Simulation summary

AsLaO4 (I4_1/amd) by HSE06 => net magnetic moment μ 0.00 μB per atom
BaPt2Sn2 (P21/m) by the RPA on formation and cohesion (on r²SCAN's orbitals) (remark: from white Sn) => formation energy E_f at the RPA level -0.88 eV atom⁻¹
Ag2HgS2SnTe2 (C2) by HSE06+SOC => σ/τ in the direction of maximum conductivity at zero doping and T = 300 K 1.4e-05 ×10¹⁸ per Ω m s, σ/τ in the direction of maximum conductivity at zero doping and T = 600 K 0.012 ×10¹⁸ per Ω m s, σ/τ in the direction of maximum conductivity at zero doping and T = 900 K 0.15 ×10¹⁸ per Ω m s, undoped electrical conductivity over relaxation time along the second principal axis at 300 K 1.1e-05 ×10¹⁸ per Ω m s, undoped electrical conductivity over relaxation time along the second principal axis at 600 K 0.0099 ×10¹⁸ per Ω m s, undoped electrical conductivity over relaxation time along the second principal axis at 900 K 0.13 ×10¹⁸ per Ω m s
BaMgAg2Al (I-4m2), +0.5% uniaxial strain along [110] by MACE-MPA-0 (machine-learned potential) => mean atomic volume 25.5 A^3/atom
RhAs2 (P21/c) by r²SCAN+SOC (remark: The undoped crystal's own electrons and holes change the coefficient by 10 μV/K or more up to 10¹⁹ per cm³ at 600 K and up to 10²⁰ at 900 K, and the second set's often at heavier doping and lower temperature too. Those values hang on the gap, and on giving electrons and holes the same relaxation time. r2SCAN usually makes a gap too narrow. HSE06 gives these bands a gap of 0.68 eV) => zero-doping Seebeck coefficient at 300 K in the third most conductive principal direction -82 μV K⁻¹, zero-doping Seebeck coefficient at 600 K in the third most conductive principal direction -45 μV K⁻¹, zero-doping Seebeck coefficient at 900 K in the third most conductive principal direction 43 μV K⁻¹
La4SbTe3 (Cmmm), keeping the La4AsTe3 lattice by HSE06 => calculated energy band gap 0.00 eV
CHf2In2 (R-3m), (0001)-plane biaxial strain: +1.5% by HSE12s => calculated energy band gap 0.00 eV
Al3As2InP2 (R3m), +2% biaxial strain in (0001), no Poisson relaxation by PBEsol => lowest zone-centre optic mode frequency (negative when imaginary) 52.53 1/cm, one-third of the trace of the high-frequency dielectric tensor 9.834, static refractive index n(0) averaged over directions 3.136
InNbNi (F-43m), for T = 300 K by r2SCAN => κ_L 15 W m-1 K-1, lattice contribution to thermal conductivity in the isotopically pure limit 16 W m-1 K-1, κ_lat (grain size 100 nm) 9.1 W m-1 K-1, lattice thermal diffusivity 7.0 mm²/s, volumetric heat capacity at constant volume 2.19 MJ/(m³ K), heat-capacity-weighted mean anharmonic linewidth relative to frequency (%) 0.75
orthorhombic distrontium silicide (100) covered by indium monoselenide (0001) (P6_3/mmc) by r²SCAN+rVV10 with HSE06 band edges => ΔE_v (InSe relative to Sr2Si) -1.31 eV, ΔE_c (InSe relative to Sr2Si) -0.98 eV
LiCl·H2O (Pmma) by r²SCAN+rVV10 => D_calc 1.76 g/cm3, cohesive energy per atom 3.58 eV atom⁻¹; vs expt.: LiCl(H2O) (tetragonal, P42/nmc): density = 1.78 g/cm³
scheelite-type BaMoO4 (I4_1/a) by r2SCAN => energy above the convex hull 0.0 meV/atom, cohesive energy per atom 5.93 eV atom⁻¹, D_calc 4.91 g/cm3; vs expt.: density = 4.975 g/cm³ (scheelite)